First-principles data

Ga3Ni2 (space group P-3m1); SCAN; unit cell volume (Z = 1): 66.83 Å³
ZnSr2GeSi2 (space group Pmm2); r²SCAN+rVV10; unit cell volume (6 atoms): 140.0 Å³
Ga3Ti (space group P4/mmm); r²SCAN; unit cell volume: 66.61 Å³; number of formula units Z: 1
Ba2Sb (space group I4/mmm); PET-OMat-S (machine-learned potential); unit cell volume: 532.4 Å³; number of formula units Z: 4
Rb2La2Ta2O9 (space group P4/mmm); r²SCAN; unit cell volume (Z = 1): 273.0 Å³
W3Ta2C4 (space group P63/mmc); r²SCAN; unit cell volume (18 atoms): 205.0 Å³; volume per atom: 11.39 Å³
Fr5Ce2F12 (space group C2/m); r²SCAN+U; unit cell volume: 871.7 Å³; number of atoms in the cell: 38; volume per atom: 22.94 Å³
SnPaBr6 (space group C2/m); r²SCAN+rVV10; unit cell volume (16 atoms): 568.8 Å³
Al2S2Se (space group Imm2); BEEF-vdW; unit cell volume (Z = 2): 235.3 Å³
NiMg5 (space group P4/mmm); PBEsol; unit cell volume (6 atoms): 115.9 Å³
SnCs2I2Br4 (space group I4/mmm); r²SCAN+rVV10; unit cell volume (18 atoms): 681.5 Å³; volume per atom: 37.86 Å³
SnNi (space group C2/m); HSE06; unit cell volume (Z = 8): 260.0 Å³